Se41Ge38As21 glass / r2SCAN+rVV10 (remark: a learned potential made the glass; this method failed its lab check; its conductivities tend to be low) / vibrational thermal conductivity at 100 K in the Allen–Feldman model 0.167 W/(m·K) / vibrational thermal conductivity at 150 K in the Allen–Feldman model 0.179 W/(m·K) / vibrational thermal conductivity at 200 K in the Allen–Feldman model 0.184 W/(m·K) / vibrational thermal conductivity at 250 K in the Allen–Feldman model 0.186 W/(m·K) / vibrational thermal conductivity at 400 K in the Allen–Feldman model 0.189 W/(m·K) / vibrational thermal conductivity at 500 K in the Allen–Feldman model 0.190 W/(m·K)
Au2Ga2Sn(0001) (space group P63/mmc, hexagonal), d_slab = 19.1 Å / hybrid DFT (HSE06) (remark: doubtful: it includes the strain energy of another functional's geometry) / specific surface energy 0.8 J/m²
Na2FeGeCl6 (space group P1, triclinic) / hybrid DFT (HSE06) / calculated E_gap 3.7 eV
Cs6RaCl8 (space group Fm-3m, cubic) / r2SCAN+rVV10 / NN Ra–Cl separation 3.13 Å / NN Cs–Cl separation 3.47 Å
Fr2ZnF5 (space group P4/mmm, tetragonal), -2% uniaxial deformation along [110] / PET-MAD-S 1.6 (machine-learned potential) (remark: without LO-TO splitting) / maximum zone-center phonon frequency (no LO-TO splitting) 352 cm-1
Y2PtAl3 (space group R-3m, rhombohedral) / DFT (r2SCAN) (remark: metallic, and in good metals electrons carry most of the heat) / κel at 300 K from the Wiedemann–Franz relation 31 W/(m·K) / Pugh's ratio B/G 1.68 / longitudinal sound velocity 5.39 km s⁻¹ / shear sound velocity 3.10 km s⁻¹ / mean acoustic wave velocity 3.45 km s⁻¹ / Debye temperature (ΘD) 383 K / minimum phonon thermal conductivity 0.90 W/(m·K)
Sc5Au4Sn (space group P4/mmm) / DFT (r2SCAN) / plasma energy 4.24 eV / Fermi-surface rms average of vF 4.54 ×10⁵ m/s / product of electrical resistivity ρ and carrier mean free path λ 13.8 ×10⁻¹⁶ Ω m² / plasma frequency along the direction where it is lowest 3.26 eV / highest plasma frequency ωp in any direction 4.65 eV / resistivity–mean free path product along the best axis 11.6 ×10⁻¹⁶ Ω m²
Fe15Ir (space group Pm-3m, cubic) / DFT (r2SCAN) / Fe-projected mean phonon frequency 218 cm-1 / Ir-projected mean phonon frequency 141 cm-1
HfN(100) (Fm-3m) on top of Bi4Si3O12(100) (I-43d) / r2SCAN+rVV10 / minimum interfacial distance 1.95 Å / interface dipole potential step ΔV -1.59 eV
Rb2NaInP2 (space group Ibam, orthorhombic) / r2SCAN+rVV10 / energy separation between the two highest valence bands 0.08 eV
TlBaTaS4 (space group Pnma) / r2SCAN+rVV10 / principal EFG component Vzz at the Ta site -3.17 ×10²¹ V/m² / ηQ(Ta) 0.40 / modulus of the tantalum nuclear quadrupole coupling e²Qq/h 243 MHz / highest Ta NQR frequency 51.2 MHz
SrZr(BO3)2 (space group R-3, rhombohedral), calculated at 300 K / DFT (r2SCAN) / cubic force at classical thermal amplitudes (% of harmonic) 14 / four-phonon percentage of the total scattering rate of heat-carrying phonons 9 / wave-like tunneling share of κL in percent 6
CaY2Te3 (space group P-3m1, trigonal) / hybrid DFT (HSE06) / calculated E_gap 0.0 eV
UP2O8I (space group C2/m) / r2SCAN shifted to the HSE06 gap / refractive index n for 589 nm light polarised at 34° to the c axis 1.80 / refractive index at 589 nm for light polarized along b 1.84 / RI at 589 nm (vibration direction 49° from a) 2.12
B2 FeRh (space group Pm-3m), (110) surface, ending in FeRh over FeRh / DFT (r2SCAN) / average surface stress (fxx + fyy)/2 (positive in tension) 2.8 N/m
SrLa5 (space group P4/mmm, tetragonal) / DFT (r2SCAN) / Im ε_inter at ħω = 0.5 eV 57 / Im ε_inter at ħω = 0.75 eV 51 / Im ε_inter at ħω = 1 eV 51 / Im ε_inter at ħω = 1.25 eV 43 / Im ε_inter at ħω = 1.5 eV 33 / Im ε_inter at ħω = 2 eV 20